With hybrid DFT (HSE06), we obtain for Se_Ta in a-O0.7143Ta0.2857 (site-averaged) (remark: this method missed its lab check; a learned potential made the glass; only 1 of 6 sites gave a value) a vertical level above valence band (charge +1 to 0) of 4.43 eV and a vertical level below conduction band (charge +1 to 0) of 0.36 eV.
Calculations on Ni_Ga in a-O0.5714In0.1429Ga0.1429Zn0.1429 (site-averaged) with hybrid DFT (HSE06) (remark: this method missed its lab check; a learned potential made the glass; often inside a band) yield a vertical level above valence band (charge 0 to -1) of 2.89 eV and a vertical level below conduction band (charge 0 to -1) of -0.20 eV.
With hybrid DFT (HSE06), we obtain for Fe_Si in a-O0.4545Si0.3636N0.1818 (site-averaged) (remark: this method missed its lab check in oxides; a learned potential made the glass; HSE06 spreads holes too much in silica; only 2 of 6 sites gave a value) a vertical level above valence band (charge +1 to 0) of 1.09 eV, a vertical level below conduction band (charge +1 to 0) of 4.68 eV, a vertical level above valence band (charge -1 to 0) of 0.51 eV and a vertical level below conduction band (charge -1 to 0) of 5.27 eV.